Calculations on tetragonal Hg4Se3S in P-4m2 with r2SCAN+rVV10 yield a unit cell volume of 225.0 Å³, a number of formula units Z of 1 and a volume per atom of 28.12 Å³.
Calculations on cubic AlInO3 in Pm-3m with LDA yield a unit cell volume (5 atoms) of 48.24 Å³.
With r²SCAN, we obtain for orthorhombic NbY3O7 in C2221 a unit cell volume of 585.4 Å³ and a number of formula units Z of 4.
Calculations on monoclinic Pu2BaK3O9 in Cm with r²SCAN yield a unit cell volume of 512.1 Å³ and a number of formula units Z of 2.
With PET-OMAD-S+D3(BJ) (machine-learned potential), we obtain for trigonal ZnSiN2 in P3m1 a unit cell volume of 41.02 Å³, a number of atoms in the cell of 4 and a volume per atom of 10.26 Å³.
Calculations on tetragonal Be9Cu2Pt in P-4m2 with r²SCAN yield a unit cell volume (12 atoms) of 107.6 Å³ and a volume per atom of 8.970 Å³.
Calculations on BaScP2O8 in P-3m1 with GAM yield a unit cell volume (12 atoms) of 185.3 Å³.
Calculations on chalcopyrite AlAgSe2 in I-42d with r²SCAN yield a unit cell volume of 394.5 Å³ and a number of atoms in the cell of 16.
With r²SCAN, we obtain for cubic Pb2Pd3S2 in I213 a unit cell volume (Z = 4) of 591.4 Å³.
Calculations on triclinic Hg4Zn2Se3S3 in P1 with r²SCAN yield a unit cell volume of 302.8 Å³, a number of formula units Z of 1 and a volume per atom of 25.23 Å³.
With r²SCAN, we obtain for tetragonal InPt2K in I-42d a unit cell volume of 361.3 Å³, a number of atoms in the cell of 16 and a volume per atom of 22.58 Å³.
Calculations on monoclinic In2CoCuSe5 in Pc with r2SCAN+rVV10 yield a unit cell volume (Z = 4) of 866.9 Å³.
Calculations on monoclinic Ag2PdMo in C2/m with r²SCAN yield a unit cell volume of 2597 Å³, a number of formula units Z of 40 and a volume per atom of 16.23 Å³.
With r²SCAN, we obtain for tetragonal NbAlC2 in P4/mmm a unit cell volume of 42.05 Å³ and a number of formula units Z of 1.
With CHGNet 0.3.0 (machine-learned potential), we obtain for ZrSiO4 in Cmmm a unit cell volume of 126.5 Å³ and a number of atoms in the cell of 12.
With r2SCAN+SOC, we obtain for monoclinic NbAsP in Cm a unit cell volume (Z = 4) of 205.8 Å³ and a volume per atom of 17.15 Å³.